## tetragonal barium iron tantalum oxide (Ba2FeTaO6) [P4/mmm, #123]
r2SCAN results
remark: not the ground state
cell volume V: 134.8 Å³
number of formula units Z: 1
volume per atom: 13.48 Å³

## tetragonal magnesium cadmium zinc oxide (MgCdZn2O4) [I-42m, #121]
r2SCAN results
volume of the unit cell: 204.3 Å³
number of atoms in the cell: 16

## CsSeS [C2/c]
r2SCAN+rVV10 results
unit cell volume (Z = 8): 872.6 Å³

## tetragonal calcium zirconium titanium oxide (Ca2ZrTiO6) [P4/mmm, #123]
SevenNet-l3i5 (machine-learned potential) results
cell volume: 131.8 Å³
number of atoms in the cell: 10
volume per atom: 13.18 Å³

## monoclinic hafnium titanium vanadium nitride (HfTi2VN4) [P2/m, #10]
PET-OMat-S (machine-learned potential) results
volume of the unit cell: 80.10 Å³
number of atoms in the cell: 8

## triclinic Bi4 Sc1 Si1 [P-1, #2]
r2SCAN+rVV10 results
cell volume V (48 atoms): 1420 Å³

## CuZnGeO4 [P21/c]
HSE06 results
cell volume: 312.8 Å³
number of formula units Z: 4

## tetragonal As4 Cd1 Ge1 In2 [I-42m, #121]
HISS+SOC results
cell volume (16 atoms): 421.1 Å³

## monoclinic F11 O5 Sb7 [C2, #5]
PET-OMAD-S (machine-learned potential) results
unit cell volume (46 atoms): 678.9 Å³

## TaWS [P4/nmm]
r2SCAN+rVV10 results
cell volume V: 98.82 Å³
number of formula units Z: 2

## orthorhombic S1 Se2 Zn3 [Imm2, #44]
PET-OMAD-S (machine-learned potential) results
volume of the conventional unit cell: 255.1 Å³
number of atoms in the cell: 12

## orthorhombic magnesium cadmium zinc oxide (MgCdZnO3) [Imm2, #44]
MACE-MPA-0 (machine-learned potential) results
cell volume (Z = 2): 164.5 Å³

## hexagonal Sr-Co-Al compound SrCo2Al9 [P6/mmm, #191]
MACE-MPA-0 (machine-learned potential) results
unit cell volume (Z = 1): 211.6 Å³
volume per atom: 17.64 Å³

## monoclinic zirconium platinum sulfide (ZrPtS4) [P2/m, #10]
MACE-MPA-0+D3(BJ) (machine-learned potential) results
unit cell volume: 121.7 Å³
number of atoms in the cell: 6

## ZnPtTeO6 [P312]
HSE06 results
unit cell volume (Z = 1): 102.0 Å³
volume per atom: 11.33 Å³

## MgNiIr5CdB2 [P42/mnm]
r2SCAN results
conventional cell volume (40 atoms): 516.8 Å³

## orthorhombic copper nickel oxide (CuNi2O3) [Cmmm, #65]
PBE results
unit cell volume: 226.7 Å³
number of formula units Z: 4
volume per atom: 9.447 Å³

## MnSbO [P4/nmm]
r2SCAN+rVV10 results
cell volume V (6 atoms): 116.3 Å³
volume per atom: 19.38 Å³

## TaO2Br [Cmcm]
HSE06 results
volume of the unit cell: 302.6 Å³
number of atoms in the cell: 16
volume per atom: 18.91 Å³

## monoclinic indium selenide (In2Se5) [C2/m, #12]
rev-vdW-DF2 results
unit cell volume (14 atoms): 381.4 Å³
volume per atom: 27.24 Å³

## trigonal Al1 B1 Ga1 Sb3 [P3m1, #156]
PBEsol results
volume of the unit cell (6 atoms): 151.2 Å³

## tetragonal scandium indium aluminum nitride (ScInAl2N4) [P-4m2, #115]
PBEsol results
unit cell volume (8 atoms): 100.1 Å³
volume per atom: 12.51 Å³

## orthorhombic V-Au compound VAu2 [Cmcm, #63]
r2SCAN results
unit-cell volume: 201.1 Å³
number of formula units Z: 4

## tetragonal beryllium zinc selenide (BeZnSe2) [I-42d, #122]
PBEsol results
conventional cell volume: 311.3 Å³
number of atoms in the cell: 16
volume per atom: 19.45 Å³

## hexagonal manganese lead antimonide (Mn2PbSb) [P-6m2, #187]
r2SCAN results
unit cell volume: 89.28 Å³
number of atoms in the cell: 4

## tetragonal tungsten molybdenum oxide (WMoO6) [P4mm, #99]
PET-MAD-S 1.6 (machine-learned potential) results
cell volume V: 112.6 Å³
number of formula units Z: 1
volume per atom: 14.07 Å³

## CsIn(HPO4)2 [P21/c]
r2SCAN results
volume of the unit cell (56 atoms): 727.4 Å³

## LaIrO3 [Pnma]
r2SCAN results
unit cell volume: 254.6 Å³
number of atoms in the cell: 20
volume per atom: 12.73 Å³

## tetragonal Ag-Ru-Au compound AgRuAu2 [I-4m2, #119]
SevenNet-0 (machine-learned potential) results
remark: doubtful: it relaxed to a cell whose proportions differ from the given one's by over 8%
unit cell volume: 138.0 Å³
number of atoms in the cell: 8

## NiAs-type PtSb [P63/mmc, #194]
AM05 results
unit-cell volume: 83.52 Å³
number of formula units Z: 2

## MgCo2AlSe4 [I-4]
r2SCAN results
volume of the conventional unit cell: 364.6 Å³
number of formula units Z: 2

## monoclinic zirconium titanium oxide (Zr2Ti3O5) [C2/m, #12]
MACE-MPA-0 (machine-learned potential) results
cell volume: 244.0 Å³
number of formula units Z: 2